PET-OMat, harmonic, at constant volume, on a structure that the potential relaxed and DFT didn't gives YNi2F7 (P21) a MLIP harmonic CV(298 K) of 214 J/(mol K).
r2SCAN gives VRh (Cmmm, orthorhombic) a ΔE_hull of 19 meV per atom, a crystal binding energy relative to isolated atoms of 5.48 eV atom⁻¹, a DOS at EF of 0.50 per eV per atom, a bare Sommerfeld coefficient of 2.36 mJ/(mol K²) and a D_calc of 9.41 g/cm^3.